Computed values

## ordered Cd0.5Zn0.5O (space group P3m1, #156)
r2SCAN results
ρ_calc: 6.194 g/cm3
average distance from each atom to its closest neighbor: 2.032 Å
lattice parameter along the a axis: 3.393 Å
lattice parameter c: 22.57 Å
O-site bond length averaged over the 4 nearest neighbours: 2.096 Å

## AuSi4P2 (space group C2/m, #12)
SG4 results
density of states N(E) averaged over approximately EF ± 0.2 eV: 0.292 states/eV per atom